Calculated properties

Formula & Space group & Case & Functional & Result \\
\hline
MgSnAsP & Cc & (010) surface, ending in Mg over SnAsP, from the bulk band edges & HSE06 & conduction band minimum below the vacuum level 3.9 eV \\
Sn₂ZnPdBa & P4/nmm & - & r2SCAN & ω_p 4.61 eV; rms Fermi velocity ⟨v_F²⟩^(1/2) 7.02 ×10⁵ m/s; ρ_0λ product 16.9 ×10⁻¹⁶ Ω m²; minimum plasma energy ħω_p 3.19 eV; largest principal plasma frequency 5.17 eV; product of bulk resistivity and mean free path (ρ_0λ) along the optimal axis 13.3 ×10⁻¹⁶ Ω m² \\
In₂ZnTeS₃ & P3m1 & - & r2SCAN+rVV10 & calculated density 4.89 g/cm³; energy above the convex hull of competing phases 125 meV per atom; cohesive energy per atom 3.30 eV/atom; Fermi-level density of states 0.16 per eV per atom \\
Ga₃Ni₂ & P3̄m1 & - & r2SCAN & d_NN(Ni–Ga) 2.42 Å \\
Fr3Pt2O4 & Cmcm & - & r2SCAN & density-of-states mass of conduction electrons 13 m_e; effective density of states at the conduction band edge at 300 K 1.1e+21 per cm³; E(next same-spin CB) − E(lowest CB) 0.00 eV; m_h* 2.5 m_e; hole DOS effective mass 6.0 m_e; effective density of states in the valence band at 300 K 3.7e+20 per cm³ \\
Ir₅Mg₂GeB₂ & P4/mbm & 193Ir Mössbauer spectroscopy & r2SCAN & ⟨δ⟩ relative to Ir metal -0.59 mm/s \\
MgGaAlO4 & P4122 & (110) surface & r2SCAN & surface formation energy 1.5 J m-2 \\
Cu₃TlS₂ & C2/m & - & strained cells' stresses (r2SCAN) & P-wave modulus (AMSET input) 74 GPa \\
CoRhPt & C2/m & - & r2SCAN & mean Bader atomic volume of cobalt 9.9 Å^3; mean Bader atomic volume of rhodium 14.3 Å^3; mean Bader atomic volume of platinum 16.5 Å^3 \\
orthorhombic AlTaO₄(010)/fluorite CaF₂(111) heterojunction & - & - & r2SCAN+rVV10 with HSE06 band edges & valence band offset of AlTaO₄ with respect to CaF₂ 2.92 eV; conduction band offset of AlTaO₄ with respect to CaF₂ -1.59 eV \\
anti-bixbyite trimagnesium diphosphide & - & - & r2SCAN shifted to the HSE06 gap & direct contribution to the absorption coefficient at 589 nm 0.00 per μm; ideal solar cell efficiency for a 0.5 μm thick absorber with direct absorption only 3.7 % \\
tetragonal WO₃(001)/cubic LiCl(100) interface & - & - & r2SCAN+rVV10 & interfacial work of separation 0.310 J m-2; shortest interatomic distance across the interface 2.03 Å; interface dipole -0.366 eV \\